Ca<sub>6</sub>HfO<sub>8</sub> (Fm-3m) was studied in DFT-r2SCAN, where its volume of the unit cell (Z = 4) equals 863.4 Å³ and its volume per atom equals 14.39 Å³.